Calculated properties

optB88-vdW predicts that La1 Pb2 Pd1 Zn1 (I$\bar{4}$m2, #119) has a D(E) averaged from about 0.2 eV below to about 0.2 eV above E$_{F}$ of 0.316 states/eV per atom.
r²SCAN+U gives Ni1 Np1 O6 Tb1 (P$\bar{3}$1c, #163) (remark: 4f levels left out) a distance to the convex hull of 33 meV/atom, a volumetric mass density of 7.69 g/cc and a total magnetic moment without the 4f contribution of 0.00 μB per formula unit.